Computed values

compound  symmetry  theory  DMC cohesive energy [eV/atom]
Cl2O3SiSr2  I4/m, No. 87  diffusion Monte Carlo on cohesion (with LDA's fixed nodes)  5.49
Mg5Se4S  Immm  diffusion Monte Carlo on cohesion (with LDA's fixed nodes)  3.65
Al2P4Sr3  C2/c, No. 15  diffusion Monte Carlo on cohesion (with LDA's fixed nodes)  3.99
BaSrSiSe4  P21/m  diffusion Monte Carlo on cohesion (with LDA's fixed nodes)  4.37